Calculated properties

Mo3Ir (space group Pm-3n); r2SCAN; conventional cell volume (Z = 2) 122.6 Å³; volume per atom 15.32 Å³
BaMg₃ (space group P6₃/mmc); r2SCAN; unit-cell volume (8 atoms) 275.1 Å³
thortveitite-type magnesium pyroarsenate (space group C2/m); PBE; cell volume V (Z = 2) 270.4 Å³
Cu₂Ge₂YZr (space group P-6m2); PET-MAD-S 1.6 (machine-learned potential); unit cell volume 107.6 Å³; number of formula units Z 1
MnPtAsO6 (space group P-31c); r2SCAN; cell volume 183.6 Å³; number of formula units Z 2
wurtzite beryllium oxide; r2SCAN; volume of the conventional unit cell (4 atoms) 27.96 Å³; volume per atom 6.990 Å³
CCl₃Y₃ (space group I4₁32); r2SCAN; volume of the conventional unit cell (Z = 8) 1205 Å³; volume per atom 21.52 Å³
RhBi2 (space group P31m); PBEsol; volume of the unit cell 221.8 Å³; number of atoms in the cell 9
Al₆O₁₂SrZr (space group C2); rigid-ion Morse (force field); unit cell volume (40 atoms) 451.4 Å³
AgClI₂Na₂ (space group Immm); r2SCAN; volume of the conventional unit cell (12 atoms) 346.4 Å³
Pb₂SSnTe₂ (space group Imm2); PET-OMat-S (machine-learned potential); unit cell volume 382.6 Å³; number of formula units Z 2
Ge₃O₈Si (space group Cmmm); PET-OMAD-S (machine-learned potential); unit cell volume 216.2 Å³; number of formula units Z 2